Calculated properties

HSE06 predicts that Au$_3$VSe$_4$ (space group #215) has a unit cell volume of 222.0 Å³ and a number of formula units Z of 1. HSE06 predicts that GdCoGe$_3$ (space group #107) has a volume of the unit cell (10 atoms) of 174.7 Å³.